DFT results

At the LDA level, Ga2Al2N3P (Pmm2) shows a volume of the conventional unit cell of 100.6 Å³ and a number of atoms in the cell of 8.
According to r2SCAN, Y2Mn2C3 (C2/m) has a volume of the unit cell of 187.3 Å³, a number of atoms in the cell of 14 and a volume per atom of 13.38 Å³.
According to HSE06, Cd3STe2 (P3m1) has a cell volume V (Z = 1) of 191.2 Å³.
According to r2SCAN, MgCrPd6 (P4/mmm) has a cell volume V of 119.6 Å³, a number of formula units Z of 1 and a volume per atom of 14.95 Å³.